Q: What does vdW-DF3-opt1 give for SnSi₇ (I4̄2m)?
A: The cell volume is 348.9 Å³, the number of formula units Z is 2 and the volume per atom is 21.81 Å³.